Simulation summary

CGa4Cl6O (R3m, no. 160) by rev-vdW-DF2 -> unit cell volume (hexagonal axes, 36 atoms) 912.4 Å³
barium copper selenide (BaCu4Se3) (Cmcm, no. 63) by r2SCAN -> cell volume 645.8 Å³, number of formula units Z 4
intermetallic Sr2Pd (Pnma, no. 62) by r2SCAN -> unit cell volume 393.0 Å³, number of atoms in the cell 12
GaNb4C2As (P-6m2, no. 187) by PET-OMAD-S (machine-learned potential) -> conventional cell volume (8 atoms) 113.4 Å³
intermetallic Ni2CuAl (Pmm2, no. 25) by PET-OMat-S (machine-learned potential) -> unit cell volume (Z = 1) 46.69 Å³
intermetallic ScTiNi (Pnma, no. 62) by PBEsol -> unit cell volume 195.6 Å³, number of atoms in the cell 12
KSnP (R3m) by MACE-MPA-0 (machine-learned potential) -> cell volume V (hexagonal axes) 265.8 Å³, number of formula units Z 3, volume per atom 29.54 Å³
intermetallic ZrTiZn4 (F-43m, no. 216) by r2SCAN -> volume of the conventional unit cell 376.6 Å³, number of formula units Z 4
strontium niobium oxide (SrNbO3) (R-3m, no. 166) by PBEsol -> cell volume V (hexagonal axes, Z = 3) 194.6 Å³, volume per atom 12.97 Å³
Al4Ga5InP6Sb4 (Cm, no. 8) by r2SCAN -> conventional cell volume (40 atoms) 969.3 Å³
intermetallic La2Ni2In (P4/mbm, no. 127) by PBEsol -> volume of the conventional unit cell (Z = 2) 215.6 Å³
VO2(R) by PBEsol -> unit cell volume (6 atoms) 57.76 Å³, volume per atom 9.626 Å³
L12 Ru3Nb by BLYP -> volume of the conventional unit cell 61.63 Å³, number of atoms in the cell 4
PbSi3C3Sn (P3m1) by r2SCAN+rVV10 -> volume of the conventional unit cell 120.6 Å³, number of atoms in the cell 8
Sn6C5Ge (Pmm2, no. 25) by r2SCAN -> volume of the conventional unit cell 213.7 Å³, number of formula units Z 1
barium rhodium aluminum phosphide (BaRh3AlP2) (P4/nmm, no. 129) by r2SCAN -> volume of the unit cell (14 atoms) 252.8 Å³, volume per atom 18.06 Å³
NiCo2Nb2TiSi3 (P3m1, no. 156) by r2SCAN -> cell volume V 130.4 Å³, number of atoms in the cell 9
iron nickel arsenide (FeNiAs) (P-62m, no. 189) by HSE06 (remark: not the ground state) -> unit-cell volume (Z = 3) 122.0 Å³
FeCo (Amm2) by MACE-MPA-0 (machine-learned potential) -> unit cell volume (12 atoms) 139.4 Å³, volume per atom 11.62 Å³
platinum lead fluoride (PtPbF6) (R-3, no. 148) by HSE12s (remark: doubtful: it relaxed to a cell whose proportions differ from the given one's by over 8%) -> unit cell volume (hexagonal axes) 438.5 Å³, number of formula units Z 3
Y5O4F7 (Aea2, no. 41) by r2SCAN -> conventional cell volume (128 atoms) 1659 Å³
GeHgTe2 (R-3m, no. 166) by PBEsol -> cell volume V (hexagonal axes) 314.3 Å³, number of formula units Z 3, volume per atom 26.19 Å³
ZnBe3Se4 (P-43m) by r2SCAN -> cell volume V (8 atoms) 148.3 Å³
intermetallic Ca3Pd (Cmcm, no. 63) by r2SCAN -> volume of the unit cell 506.7 Å³, number of formula units Z 4